Simulation summary

Task: estimate the r2SCAN meta-GGA result for tetragonal Sc-Co-Cu compound Sc2CoCu (P4/mmm, #123).
Answer: total magnetic moment 0.00 μB per formula unit

Q: What does r2SCAN meta-GGA give for tetragonal zirconium manganese germanide (ZrMnGe) (P4/nmm, #129)?
A: The total magnetic moment is 3.5 μB per formula unit.

Task: estimate the HSE06 hybrid DFT result for tetragonal NdTeCl (P4/nmm, #129) (remark: other calculations of this phase find no net moment).
Answer: total magnetic moment 3.0 μB per formula unit

Task: estimate the r2SCAN meta-GGA result for cubic Na-Ba-Ni compound Na2Ba6Ni (Fm-3m, #225).
Answer: total magnetic moment 0.95 μB per formula unit

Task: estimate the r2SCAN meta-GGA result for orthorhombic strontium copper scandium selenide (SrCuScSe3) (Cmcm, #63).
Answer: total magnetic moment 0.00 μB per formula unit

Q: What does r2SCAN meta-GGA give for monoclinic GaCuTeS (Cc, #9)?
A: The total magnetic moment is 0.00 μB per formula unit.

Q: What does r2SCAN meta-GGA give for monoclinic Sc6SiSe5 (C2/m, #12)?
A: The total magnetic moment is 0.00 μB per formula unit.

Q: What does r2SCAN+rVV10 give for trigonal silver zirconium chloride (Ag2ZrCl6) (P-31m, #162)?
A: The total magnetic moment is 0.00 μB per formula unit.

Q: What does r2SCAN+rVV10 give for triclinic Sn2HfOF6 (P-1, #2)?
A: The total magnetic moment is 0.00 μB per formula unit.

Q: What does r2SCAN meta-GGA give for cubic titanium indium hydride (Ti6In2H) (Fm-3m, #225)?
A: The total magnetic moment is 0.00 μB per formula unit.

Task: estimate the PBE+U result for orthorhombic FeHgBO4 (Ccc2, #37).
Answer: total magnetic moment 0.00 μB per formula unit

Q: What does r2SCAN+D4 give for monoclinic As15F79CO (Cm, #8)?
A: The total magnetic moment is 0.00 μB per formula unit.

Task: estimate the r2SCAN meta-GGA result for orthorhombic V-Mn-Ir compound V4Mn3Ir (Pmmm, #47).
Answer: total magnetic moment 0.19 μB per formula unit

Q: What does r2SCAN meta-GGA give for tetragonal Zn2AsSe (P-4m2, #115)?
A: The total magnetic moment is 0.00 μB per formula unit.

Q: What does r2SCAN meta-GGA give for YIr3Si2 (Imma)?
A: The total magnetic moment is 0.00 μB per formula unit.

Task: estimate the r2SCAN meta-GGA result for CrAl5 (P6322).
Answer: total magnetic moment 0.00 μB per formula unit